Calculated properties

Rh2MgBa3O9 (space group P6_3/mmc)
functional: r²SCAN
formation energy from the elements: -2.11 eV atom⁻¹

WSrN3 (space group C2/m), evaluated at temperature T = 300 K
functional: r²SCAN
lattice contribution to the thermal conductivity along a within one grain of size 100 nm: 3.4 W/(m·K)
κL ∥ b (within one 100 nm grain): 7.5 W/(m·K)
c-axis lattice thermal conductivity of a single 100 nm grain: 4.7 W/(m·K)

Al2KCsTe4 (space group C2)
functional: PET-OMAD-S (machine-learned potential)
elastic Debye temperature θD: 110.3 K

ZrLa2N2S2 (space group I4/mmm)
functional: r²SCAN
valence-band separation Ev1 − Ev2: 0.00 eV